Calculated properties

rhombohedral ZnMgSe₂ (R3m), calculated at 300 K | r2SCAN+rVV10 | a-axis lattice thermal conductivity of a single 100 nm grain: 8.2 W/(m·K) | single-grain lattice thermal conductivity κl (b axis, 100 nm grain): 8.2 W/(m·K) | c-axis lattice thermal conductivity of a single 100 nm grain: 6.0 W/(m·K)
I-42d MgGeP2(100) on P63/mmc MgMoN2(10-10) | r2SCAN+rVV10 with HSE06 band edges | ΔEv (MgGeP₂ relative to MgMoN₂): -1.05 eV | ΔEc (MgGeP₂ relative to MgMoN₂): -0.24 eV
WCo5Al4 (P4/mmm) | r2SCAN meta-GGA | Fermi-level density of states: 0.24 per eV per atom
RuAl(110) on top of YF₃(111) (β-YF3 structure) | r2SCAN+rVV10 (remark: this method failed a lab check: a work of adhesion's change between two substrates) | interface separation energy: 0.70 J m⁻² | work of adhesion Wad (at most 2γ_metal): 0.70 J m⁻² | angle of contact: 138 degrees
tetragonal Cu₄Mg₈La (I4/mmm) | r2SCAN meta-GGA | Fermi-level density of states: 0.55 per eV per atom
orthorhombic IrSbS (Pca2₁) | r2SCAN meta-GGA | Ir root mean square displacement (1D RMSD) at 0 K: 0.026 Å | Sb root mean square displacement (1D RMSD) at 0 K: 0.030 Å | S root mean square displacement (1D RMSD) at 0 K: 0.043 Å
NiTi2O5 (Cmcm), (001) surface, 9.8 Å film | r2SCAN+rVV10 | maximum site-projected spin moment: 1.655 Bohr magnetons
cubic TaN(100) on a cubic Cs₂TeBr₆(100) substrate | r2SCAN+rVV10 (remark: this method failed a lab check: work of separation) | work of separation per unit area: 0.27 J m⁻²
hexagonal WC(10-10)/orthorhombic Ba₂ZnAs₂(110) stack | r2SCAN+rVV10 with HSE06 band edges (remark: this method failed a lab check: a barrier's change between two metals on one substrate) | n-type Schottky barrier: 1.04 eV | p-type Schottky barrier: 0.08 eV
triclinic C₁₁H₁₃N₅ (P-1) | r2SCAN+rVV10 shifted to the HSE06 gap | refractive index in the long-wavelength limit: 1.70 | ε_inf: 2.89 | n(589 nm): 1.73 | optical birefringence (λ → ∞): 0.402 | optical birefringence at 589 nm: 0.434 | Abbe value: 37
trigonal Al₂BAs₃ (P3m1), -1% axial strain in the [0001] direction | DFT-LDA | strain energy Es: 1.135 meV per atom | uniaxial normal stress (compression negative): -1.814 GPa
rhombohedral SnCdK₂Br₆ (R3) | r2SCAN+rVV10 | E_above_hull: 47 meV per atom | cohesive energy: 2.88 eV/atom | volumetric mass density: 3.90 g/cm³ | formation enthalpy with spin-orbit coupling: -1.325 eV/atom
trigonal SnMn₂CsBr₈ (P-3) | r2SCAN+U+rVV10 | effective valence band density of states (300 K): 6e+20 per cm³ | valence-band separation Ev1 − Ev2 within the VBM spin channel: 0.71 eV | separation of the valence-band edges of the two spin channels: 0.47 eV
MgZn4Se2Te3 (R3m), on the lattice of MgCd4Se2Te3 | r2SCAN meta-GGA | lowest zone-center optical phonon frequency (negative if imaginary): 29.59 cm^-1
rhombohedral Ti₄CaTe₈ (R-3m) | r2SCAN+rVV10 | zz component of the Ca electric-field-gradient tensor in its principal axis system: -0.51 ×10²¹ V/m² | η of the EFG at Ca: 0.00 | absolute value of eQV_zz/h at the calcium nucleus: 0.501 MHz | highest Ca NQR frequency: 0.107 MHz
tetragonal SbGaO₂Se (P4mm) | DFT (PBEsol) | heat of formation: -1.19 eV/atom